## Pt$_4$FeW (space group P4/mmm)
r2SCAN results
C$_{11}$: 442 GPa
C$_{12}$: 116 GPa
C$_{13}$: 203 GPa
C$_{33}$: 362 GPa
C$_{44}$: 102 GPa
C$_{66}$: 69.4 GPa

## VO (space group Pmmn), at 300 K
r2SCAN+U results
phonon frequency below which 50% of the heat is carried for a grain size of 100 nm: 170 1/cm
phonon frequency below which 90% of the heat is carried for a grain size of 100 nm: 277 1/cm

## monoclinic zirconium(IV) oxide (space group P2$_1$/c), Ca$_{Zr}$-Ga$_{Zr}$ pair
PBE0 results
remark: the host may rearrange around Ca_Zr–Ga_Zr(-1); the host may rearrange around Ca_Zr(0); a level of Ca_Zr–Ga_Zr may be missing
complex binding energy (Ca$_{Zr}^{0}$ + Ga$_{Zr}^{-}$ ⇌ (Ca$_{Zr}$-Ga$_{Zr}$)$^{-}$, positive means attraction): 1.10 eV

## AgLa$_3$Si$_2$ (space group Pnma)
r2SCAN results
calculated electronic band gap: 0.00 eV

## IrNiTiHf (space group F$\bar{4}$3m)
r2SCAN results
C$_{11}$: 187 GPa
C$_{12}$: 187 GPa
C$_{44}$: 39.4 GPa

## Zn$_2$La$_{13}$ (space group P$\bar{1}$)
r2SCAN+SOC results
mean density of states in a window of roughly ±0.4 eV centred on E$_F$: 1.325 states/eV per atom

## I-42d ZnGeAs2(110) on F-43m AlP(110)
HSE06 results
remark: not checked against measurements
valence band offset E$_v$(ZnGeAs$_2$) − E$_v$(AlP): 1.14 eV
conduction band offset E$_c$(ZnGeAs$_2$) − E$_c$(AlP): -0.08 eV

## TaSc$_3$N$_4$ (space group Cmmm)
r2SCAN results
ρ: 7.01 g/cm3
energy above the convex hull of competing phases: 35 meV per atom
E$_{coh}$: 6.90 eV atom⁻¹
density of states at the Fermi level: 0.21 per eV per atom

## rock-salt LiF(100) on tetragonal Bi$_2$O$_2$Se(112)
r2SCAN+rVV10 with HSE06 band edges results
valence band offset E$_v$(LiF) − E$_v$(Bi$_2$O$_2$Se): -4.44 eV
conduction band offset E$_c$(LiF) − E$_c$(Bi$_2$O$_2$Se): 6.46 eV

## Mo$_5$Mn$_3$Er$_8$O$_{28}$ (space group C2)
r2SCAN+U results
incompressibility: 177 GPa

## Pb$_7$Cl$_2$F$_{12}$ (space group P$\bar{6}$)
r2SCAN results
remark: signs depend on the cell's orientation
SHG tensor component d$_{22}$: 0.35 pm/V
SHG tensor component d$_{11}$: 0.13 pm/V

## BaNiO2 (space group Cmcm)
r2SCAN+U results
maximum phonon frequency: 628 1/cm
ω$_{LO}$,max at Γ: 628 1/cm
phonon band center: 301 1/cm
Debye temp. (from avg. phonon frequency): 576 K
largest frequency gap in the phonon band structure: 0 1/cm
zero-point vibrational energy (ZPVE): 55.9 meV per atom

## AgGeTeSe (space group P4mm)
r2SCAN+rVV10 results
colour parameter L*: 71
CIE 1976 a* coordinate: -12
b* coordinate in CIELAB colour space: 2
CIELAB chroma C*: 12

## AsSeCl (space group P6$_3$mc)
mTASK results
electron band mass: 0.38 m0

## columbite-(Mn) (manganese(II) niobate)
r2SCAN+U results
phonon free energy at 50 K: 68 meV per atom
phonon free energy at 100 K: 67 meV per atom
phonon free energy at 200 K: 59 meV per atom
phonon free energy at 298 K: 43 meV per atom
phonon free energy at 600 K: -40 meV per atom
phonon free energy at 1000 K: -205 meV per atom

## TiNi2Ga2 (space group Pmmn)
r2SCAN results
unscreened intraband plasma energy: 3.69 eV
minimum unscreened plasma energy over polarizations: 1.72 eV
position of the lowest plasmon resonance: 15.54 eV
α$_s$ (opaque sample): 45 %
visible transmittance T$_{vis}$ at a film thickness of 10 nm: 23 %
width of the hyperbolic region: 0.00 eV